DFT results

Zr$_{4}$BN$_{3}$ (space group Pm$\bar{3}$m, cubic) | linear response in r2SCAN | electron-phonon coupling constant λ 0.61
Zr$_{3}$NaN$_{4}$ (space group Pm$\bar{3}$m, cubic), spin-orbit: if heavy | linear response in r2SCAN | electron-phonon coupling constant λ 0.50
Pt$_{4}$TiZr$_{2}$Hf (space group P1, triclinic) | linear response in PBEsol | electron-phonon coupling constant λ 0.31
CoW$_{3}$B$_{3}$ (space group Cmcm, orthorhombic) | linear response in r2SCAN | electron-phonon coupling constant λ 0.36
Ta3MoMn4 (space group Im-3m) | linear response in PBEsol | electron-phonon coupling constant λ 0.34
GaRhV$_{6}$ (space group Pm$\bar{3}$, cubic), spin-orbit: if heavy | linear response in r2SCAN | electron-phonon coupling constant λ 0.72